{"formula": "B1 F4 In1", "sg": "R3m, no. 160", "xc": "DFT (r2SCAN)", "cell volume (hexagonal axes) [Å³]": 302.8, "number of atoms in the cell": 18}
{"formula": "Ge1 Ti1", "sg": "P213, no. 198", "xc": "DFT (r2SCAN)", "cell volume (Z = 4) [Å³]": 130.2}
{"formula": "Mo1 Ni2 Zn1", "sg": "P4/mmm, no. 123", "xc": "hybrid DFT (HSE06)", "cell volume (Z = 1) [Å³]": 48.90, "volume per atom [Å³]": 12.22}
{"formula": "Br3 In1", "sg": "P21/c, no. 14", "xc": "r²SCAN+D3(BJ)", "cell volume (Z = 4) [Å³]": 548.3}
{"formula": "Cd2SeTe", "sg": "P-4m2", "xc": "DFT-PBE", "cell volume (4 atoms) [Å³]": 131.6}
{"formula": "SnGeSi2O8", "sg": "P3m1", "xc": "rigid-ion Morse (force field)", "cell volume (12 atoms) [Å³]": 247.3}
{"formula": "Ba1 I2", "sg": "P-62m, no. 189", "xc": "PBE+D3(BJ)", "cell volume [Å³]": 368.7, "number of atoms in the cell": 9, "volume per atom [Å³]": 40.96}
{"formula": "Ag2 Al1", "sg": "P4/nmm, no. 129", "xc": "DFT (r2SCAN)", "cell volume (6 atoms) [Å³]": 100.7, "volume per atom [Å³]": 16.78}
{"formula": "Sc2BiFeO6", "sg": "R3", "xc": "PET-OMat-S (machine-learned potential)", "cell volume (hexagonal axes) [Å³]": 375.6, "number of formula units Z": 3}
{"formula": "Rh3 Te2", "sg": "R32, no. 155", "xc": "mBEEF", "cell volume (hexagonal axes, Z = 3) [Å³]": 293.1, "volume per atom [Å³]": 19.54}
{"formula": "Hg2 S1 Se4 Zn3", "sg": "R3m, no. 160", "xc": "DFT-PBEsol", "cell volume (hexagonal axes, 30 atoms) [Å³]": 727.4}
{"formula": "Ca1 Co2 P2", "sg": "I4/mmm, no. 139", "xc": "MACE-MPA-0 (machine-learned potential)", "cell volume (10 atoms) [Å³]": 140.1, "volume per atom [Å³]": 14.01}
{"formula": "C1 N4 Sc3 Zr2", "sg": "R-3m, no. 166", "xc": "DFT (r2SCAN)", "cell volume (hexagonal axes, 30 atoms) [Å³]": 356.1, "volume per atom [Å³]": 11.87}
{"formula": "Ga2In2AsSb3", "sg": "Cm", "xc": "vdW-DF-cx", "cell volume [Å³]": 494.7, "number of formula units Z": 2}
{"formula": "Ag1 Br6 Cs1 La1", "sg": "C2, no. 5", "xc": "r²SCAN+rVV10", "cell volume (18 atoms) [Å³]": 714.4, "volume per atom [Å³]": 39.69}
{"formula": "Al8 O14 Sn1", "sg": "C2/m, no. 12", "xc": "DFT (r2SCAN)", "cell volume (Z = 6) [Å³]": 1394}
{"formula": "Be3 Te4 Zn1", "sg": "P-43m, no. 215", "xc": "DFT (r2SCAN)", "cell volume [Å³]": 191.9, "number of formula units Z": 1, "volume per atom [Å³]": 23.98}
{"formula": "CoAu", "sg": "P4/mmm", "xc": "DFT-PBEsol", "cell volume (Z = 1) [Å³]": 28.14}
{"formula": "As2 Ga1 Li3", "sg": "Ibam, no. 72", "xc": "DFT (r2SCAN)", "cell volume [Å³]": 432.0, "number of formula units Z": 4}
{"formula": "HfZr2TiN4", "sg": "F222", "xc": "DFT-PBEsol", "cell volume (32 atoms) [Å³]": 356.5, "volume per atom [Å³]": 11.14}
{"formula": "I1 Mg1 Rb1 Te1", "sg": "P3m1, no. 156", "xc": "DFT (r2SCAN)", "cell volume [Å³]": 161.6, "number of formula units Z": 1}
{"formula": "Ca2 Cu1 O8 Pb1 Si2", "sg": "P-3m1, no. 164", "xc": "LDA+U", "cell volume [Å³]": 162.7, "number of formula units Z": 1}
{"formula": "Cu1 Na2 O2 Rb1", "sg": "I4/mmm, no. 139", "xc": "PET-MAD-S 1.6+D3(BJ) (machine-learned potential)", "cell volume [Å³]": 197.4, "number of formula units Z": 2}
{"formula": "InGeSb", "sg": "Cm", "xc": "DFT (LDA)", "cell volume [Å³]": 140.6, "number of formula units Z": 2, "volume per atom [Å³]": 23.43}
{"formula": "Be1 Cd1 S1 Se1", "sg": "R3m, no. 160", "xc": "PET-MAD-S 1.6+D3(BJ) (machine-learned potential)", "cell volume (hexagonal axes) [Å³]": 248.4, "number of atoms in the cell": 12, "volume per atom [Å³]": 20.70}
{"formula": "N3 Sc2 Y1", "sg": "C2/c, no. 15", "xc": "DFT (r2SCAN)", "cell volume [Å³]": 301.6, "number of formula units Z": 4}
{"formula": "Mg8 Si1 Sn3", "sg": "Pm-3m, no. 221", "xc": "DFT (r2SCAN)", "cell volume (12 atoms) [Å³]": 294.8}
{"formula": "Be1 Li2 S4 Si1", "sg": "Pc, no. 7", "xc": "DFT (r2SCAN)", "cell volume [Å³]": 286.4, "number of atoms in the cell": 16}
{"formula": "Cl6 Cu2 Fr2 K1", "sg": "C2/m, no. 12", "xc": "r²SCAN+rVV10", "cell volume (Z = 2) [Å³]": 696.1}
{"formula": "Cd2 Mg1 O4 Zn1", "sg": "P3m1, no. 156", "xc": "DFT (LDA)", "cell volume [Å³]": 107.4, "number of formula units Z": 1}
{"formula": "As1 Ge2 Mg2 P3", "sg": "Pm, no. 6", "xc": "DFT-PBEsol", "cell volume [Å³]": 364.6, "number of atoms in the cell": 16}
{"formula": "Ba3 Mo1 O9 Y2", "sg": "P-3m1, no. 164", "xc": "DFT (r2SCAN)", "cell volume [Å³]": 232.3, "number of atoms in the cell": 15}